DFT results

| Compound | Space group | Theory | Result |
|---|---|---|---|
| Zr$_5$Se$_8$ | #166 | MACE-MPA-0 (machine-learned potential) | unit-cell volume (hexagonal axes) 938.3 Å³; number of atoms in the cell 39 |
| Hf3Nb3B4 | Amm2 | HSE06 | unit-cell volume 270.5 Å³; number of atoms in the cell 20 |
| Fe2TeSeS2 | Pm | PBEsol | unit-cell volume 95.39 Å³; number of atoms in the cell 6 |
| LuKS$_2$ | #166 | PET-OMAD-S (machine-learned potential) | unit-cell volume (hexagonal axes, 12 atoms) 288.8 Å³ |
| HgPbS$_2$ | #156 | LDA | unit-cell volume (Z = 2) 226.8 Å³; volume per atom 28.35 Å³ |
| ordered SiS$_{0.5}$Se$_{1.5}$ | #5 | PBEsol | unit-cell volume (12 atoms) 294.5 Å³ |
| Ni$_2$Ag$_3$Ti$_3$ | #166 | PBEsol | unit-cell volume (hexagonal axes, 24 atoms) 354.3 Å³; volume per atom 14.76 Å³ |
| SbSBr | Pmmn | r²SCAN+D4 | unit-cell volume (Z = 2) 173.5 Å³ |